Calculated properties

CrBr3(0001) on top of Si(110) / r²SCAN+rVV10 with HSE06 band edges / valence offset (film less substrate): -1.89 eV / conduction offset (film less substrate): 0.00 eV
Y-Rh-Pt-In compound Y3RhPt2In3 (P-62m, #189) / r2SCAN / volume: 21 Å³/atom
Ni3O4 (Fd-3m), (111) surface, ending in Ni over 4 O / r2SCAN / work function: 5.8 eV
RbFeInCl6 (rubidium iron indium chloride) (C2, #5) / r²SCAN+U+rVV10 / hole mass (along a): 4.5 m_e
RhPb2/AlGaAs2(001) stack / r2SCAN / interface energy: 0.62 J/m²
Cs(100)/LaP(100) contact / r²SCAN+rVV10 with HSE06 band edges (remark: this method failed a lab check: a barrier's change between two metals on one substrate) / electron barrier: -0.46 eV / hole barrier: 0.53 eV
Pt-Au-Zn compound Pt2AuZn7 (P3m1, #156), (11-20) surface plane, 6.4 Å film / r²SCAN+D3(BJ)-ATM+SOC (remark: doubtful) / density of states within about 0.2 eV of the Fermi level: 0.378 states/eV per atom
MgMnGa4Se8 (magnesium manganese gallium selenide) (P-4, #81), at 600 K / r²SCAN+rVV10 / lattice thermal conductivity (a): 2.5 W/(m K) / lattice thermal conductivity (b): 2.5 W/(m K) / lattice thermal conductivity (c): 3.4 W/(m K)
V2MoO8 (C2/m) / r²SCAN+rVV10 / shear modulus: 82 GPa / Young's modulus: 212 GPa
VTeSe (C2/m, #12) / r²SCAN+rVV10 / exfoliation energy: 20.4 meV/Å² / exfoliation energy: 74 meV/atom / exfoliation energy from a better stacking: 23.1 meV/Å² / layer states at Fermi level: 0.31 per eV per atom / layer work function: 5.25 eV
GaAl2Sb3 (P3m1) / LDA / computed smallest direct gap: 0.520 eV
AgGe5Te6 (C2/m) / r²SCAN+rVV10 / interband ε2 (3 eV): 15 / interband ε2 (5 eV): 2.4